C₂H₆Mg (space group P2₁/c) by PET-OMAD-S+D3(BJ) (machine-learned potential) -> volume of the unit cell (Z = 4) 283.4 Å³
CoIr₃Ni (space group Cm) by DFT (PBEsol) -> volume of the unit cell 126.4 Å³, number of formula units Z 2, volume per atom 12.64 Å³
Lu4GeAsSe2 (space group P2/m) by PET-OMat-S (machine-learned potential) -> volume of the unit cell (Z = 1) 185.4 Å³
Mg₄SnSiO₈ (space group P2/m) by MACE-MPA-0 (machine-learned potential) -> volume of the unit cell 145.7 Å³, number of formula units Z 1, volume per atom 10.41 Å³
AgTlO₂ (space group R3̄m) by DFT (PBEsol) -> volume of the unit cell (hexagonal axes) 193.7 Å³, number of formula units Z 3
BaSr₄O₅ (space group C2/m) by PET-MAD-S 1.6 (machine-learned potential) -> volume of the unit cell 359.8 Å³, number of formula units Z 2
MgHf₄TiNi₆ (space group Imm2) by DFT (PBEsol) -> volume of the unit cell (24 atoms) 358.2 Å³
HfZrS6 (space group Pm) by PET-MAD-S 1.6+D3(BJ) (machine-learned potential) -> volume of the unit cell 164.6 Å³, number of formula units Z 1
NbMoW2 (space group P4/mmm) by HSE06 hybrid DFT -> volume of the unit cell 64.44 Å³, number of formula units Z 1
face-centered cubic niobium by PET-OMat-S (machine-learned potential) -> volume of the unit cell 75.78 Å³, number of atoms in the cell 4, volume per atom 18.95 Å³
TiNi4 (space group I4/m) by optB88-vdW -> volume of the unit cell (Z = 2) 115.9 Å³
Ga2O3 (space group R-3) by GFN1-xTB (tight binding) -> volume of the unit cell (hexagonal axes) 322.9 Å³, number of formula units Z 6, volume per atom 10.76 Å³
NaAlSiSe₄ (space group I4̄) by DFT (PBEsol) -> volume of the unit cell (14 atoms) 375.4 Å³
NaV2O4 (space group Pmmn) by r²SCAN+U -> volume of the unit cell 333.5 Å³, number of formula units Z 4
Zr4C3P (space group Pm-3m) by MS0 -> volume of the unit cell 115.6 Å³, number of formula units Z 1, volume per atom 14.45 Å³
Ti2Co4Al3 (space group P-3m1) by EAM (force field) -> volume of the unit cell (9 atoms) 126.5 Å³
Ce₂ZnSb₄ (space group P4̄m2) by r2SCAN meta-GGA -> volume of the unit cell (7 atoms) 195.9 Å³, volume per atom 27.99 Å³
gallium vanadate (space group Cmcm) by r²SCAN+D3(BJ) -> volume of the unit cell 271.8 Å³, number of atoms in the cell 24, volume per atom 11.33 Å³
stannite-type CuZn₂GaS₄ by PET-MAD-S 1.6 (machine-learned potential) -> volume of the unit cell 305.8 Å³, number of formula units Z 2
TiCo₅ (space group R32) by MEAM (force field) -> volume of the unit cell (hexagonal axes) 206.6 Å³, number of formula units Z 3
InTaSe₄ (space group P2/c) by r²SCAN+D3(BJ)-ATM -> volume of the unit cell (Z = 2) 295.2 Å³
Sc₃CoP₂ (space group Pnma) by r2SCAN meta-GGA -> volume of the unit cell (24 atoms) 401.8 Å³
ordered Sn₀.₅Si₀.₅C (space group P4̄m2) by PET-OMat-S (machine-learned potential) -> volume of the unit cell 52.71 Å³, number of atoms in the cell 4
ScIn₂AlGaN₅ (space group Cm) by Hartree-Fock -> volume of the unit cell 268.5 Å³, number of formula units Z 2
half-Heusler TiPtGe (space group F-43m) by DFT (PBEsol) -> volume of the unit cell (Z = 4) 207.8 Å³
tetragonal titanium hydride by r2SCAN meta-GGA -> volume of the unit cell 42.60 Å³, number of atoms in the cell 6, volume per atom 7.100 Å³
Sc2Te3 (space group C2/m) by optB86b-vdW -> volume of the unit cell 1171 Å³, number of atoms in the cell 40
Lu₂TaNbSe₈ (space group C2) by DFT (PBEsol) -> volume of the unit cell (24 atoms) 557.8 Å³
SrAlGeH (space group P3m1) by RPBE -> volume of the unit cell 82.03 Å³, number of atoms in the cell 4
ordered Cs₀.₇₅K₀.₂₅Cl (space group P4/mmm) by r²SCAN+rVV10 -> volume of the unit cell 281.0 Å³, number of atoms in the cell 8
Cs2PdTeO6 (space group P-3m1) by SevenNet-0 (machine-learned potential) -> volume of the unit cell (Z = 1) 205.1 Å³
CdIBr (space group P3̄m1) by r²SCAN+rVV10 -> volume of the unit cell (6 atoms) 193.5 Å³, volume per atom 32.25 Å³